Computed values

Cu2In2SSe3 in C2 was studied in GGA-PBEsol, where its conventional cell volume equals 371.0 Å³ and its number of atoms in the cell equals 16.